* BaPbCu2O4 in Amm2: DFT (PBE) cell volume 259.8 Å³, number of atoms in the cell 16, volume per atom 16.24 Å³
* Ta2WN3 in P-6m2: r2SCAN meta-GGA unit cell volume (6 atoms) 63.43 Å³
* tetragonal PbEu in No. 123: r2SCAN meta-GGA unit cell volume 62.48 Å³, number of atoms in the cell 2
* hexagonal SiGe in No. 186: GFN1-xTB (tight binding) cell volume V 185.2 Å³, number of formula units Z 4, volume per atom 23.14 Å³
* rhombohedral ScAg2NaBr6 in No. 146: r2SCAN+rVV10 conventional cell volume (hexagonal axes) 817.5 Å³, number of atoms in the cell 30, volume per atom 27.25 Å³
* orthorhombic CoBa2O3 in No. 71: rigid-ion Morse (force field) (remark: doubtful: it relaxed to a cell whose proportions differ from the given one's by over 8%) unit cell volume 211.5 Å³, number of formula units Z 2, volume per atom 17.63 Å³
* trigonal Pt3SnZrSe10 in No. 156: vdW-DF3-opt1 volume of the unit cell 333.5 Å³, number of atoms in the cell 15
* cubic GaV4S8: PET-OMat-S (machine-learned potential) unit cell volume (Z = 4) 918.9 Å³, volume per atom 17.67 Å³
* La3Pd2Sn3 in Cmcm: r2SCAN meta-GGA unit cell volume (32 atoms) 851.5 Å³
* orthorhombic MoSc2N3 in No. 21: r2SCAN meta-GGA volume of the conventional unit cell 518.9 Å³, number of atoms in the cell 48
* Li2NiO2 in Immm: rev-vdW-DF2 unit-cell volume 94.47 Å³, number of atoms in the cell 10, volume per atom 9.447 Å³
* orthorhombic Zn4CdMgO6 in No. 65: DFT-LDA unit cell volume 237.1 Å³, number of atoms in the cell 24
* tetragonal TaHf2CN2 in No. 139: r2SCAN-L cell volume (12 atoms) 138.0 Å³
* monoclinic Pb3Sn2Se6 in No. 5: HSE03 unit cell volume (Z = 2) 670.4 Å³, volume per atom 30.47 Å³
* hexagonal ZnAuHf in No. 187: r2SCAN meta-GGA unit cell volume 52.39 Å³, number of formula units Z 1, volume per atom 17.46 Å³
* trigonal ZrBaAs2O8 in No. 147: MACE-MPA-0+D3(BJ) (machine-learned potential) cell volume 188.9 Å³, number of formula units Z 1